First-principles data

Q: What does N12 give for CoPd$_{2}$Al$_{3}$ in P4/mmm?
A: The magnetic moment is 0.1 μB per atom.

Task: estimate the r2SCAN+rVV10 result for InNpBr$_{4}$ in C2/c.
Answer: magnetic moment 0.7 μB per atom

Q: What does r2SCAN+U give for CdPuF$_{6}$ in R$\bar{3}$m?
A: The magnetic moment is 0.5 μB per atom.

Q: What does r2SCAN give for antiperovskite Ca3SnO in Pm-3m?
A: The magnetic moment is 0.0 μB per atom.

Q: What does r2SCAN+rVV10 give for KAlSb4 in Pnma?
A: The magnetic moment is 0.0 μB per atom.

Q: What does r2SCAN give for NaSiON in Pna21?
A: The magnetic moment is 0.0 μB per atom.

Q: What does r2SCAN give for Fe$_{7}$Ni$_{5}$ in P4/mmm?
A: The magnetic moment is 1.9 μB per atom.

Task: estimate the r2SCAN result for La3As2Se in Immm.
Answer: magnetic moment 0.0 μB per atom

Q: What does r2SCAN give for Ca$_{3}$AlAs$_{3}$ in Pnma?
A: The magnetic moment is 0.0 μB per atom.

Q: What does rev-vdW-DF2 give for MoF5 in C2/m?
A: The magnetic moment is 0.0 μB per atom.

Q: What does r2SCAN+U+rVV10 give for Ni$_{3}$Ti$_{5}$Cl$_{24}$ in P$\bar{3}$1m (remark: the magnetic order is undecided)?
A: The magnetic moment is 0.1 μB per atom.

Task: estimate the r2SCAN+rVV10 result for C10H5F4MnO2 in P-1.
Answer: magnetic moment 0.0 μB per atom

Q: What does r2SCAN give for Rb4MoS4 in P-43m (+1.2% shear strain between [110] and [001])?
A: The magnetic moment is 0.2 μB per atom.

Task: estimate the r2SCAN0 result for Sr$_{3}$Sc$_{4}$O$_{9}$ in R3.
Answer: magnetic moment 0.0 μB per atom

Q: What does r2SCAN give for V9Mo2 in C2/m?
A: The magnetic moment is 0.1 μB per atom.

Task: estimate the r2SCAN+U result for Sr$_{2}$CrO$_{4}$ in Pna2$_{1}$.
Answer: magnetic moment 0.3 μB per atom

Q: What does r2SCAN give for CrRh in C2/m?
A: The magnetic moment is 0.0 μB per atom.

Task: estimate the r2SCAN+D3(BJ) result for C$_{7}$H$_{7}$Cl$_{2}$CuN$_{7}$ in P$\bar{1}$.
Answer: magnetic moment 0.0 μB per atom

Task: estimate the B1WC result for CdCoAl4O8 in F-43m.
Answer: magnetic moment 0.2 μB per atom

Task: estimate the r2SCAN result for VFe$_{2}$Ni$_{6}$ in C2/m.
Answer: magnetic moment 0.9 μB per atom

Task: estimate the r2SCAN+rVV10 result for Cs$_{3}$Tl$_{2}$NpSe$_{6}$ in C2/m.
Answer: magnetic moment 0.3 μB per atom

Q: What does r2SCAN give for Cs$_{4}$TlCa$_{3}$F$_{12}$ in Im$\bar{3}$m?
A: The magnetic moment is 0.0 μB per atom.

Q: What does r2SCAN+U give for CuMnWO$_{6}$ in P4$_{2}$nm?
A: The magnetic moment is 0.2 μB per atom.

Task: estimate the r2SCAN result for Sc$_{4}$Si in P$\bar{1}$ (remark: the magnetic order is undecided).
Answer: magnetic moment 0.3 μB per atom